DFT results

Cu2CdSiTeSe3 [Cm] (bands: hse06, direction: fastest, kelvin: 300, field: 100, length: 50, height: 0.09) was studied in ensemble Monte Carlo (on r²SCAN's valleys corrected by HSE06, with an input set by hand) (remark: with an input chosen by hand), where its electron vd,max equals 1.16 10⁷ cm/s, its field strength at which the electron drift velocity rises to 90% of its maximum equals 15 kV/cm, its relative decrease in electron velocity between the peak-velocity field and twice that field equals 18 %, its drift velocity of electrons in an electric field of 100 kV/cm equals 0.72 10⁷ cm/s, its mean electron energy ⟨E⟩ (F = 100 kV/cm) equals 0.591 eV and its mean electron velocity over the first 50 nm of travel (E = 100 kV/cm) equals 2.66 10⁷ cm/s.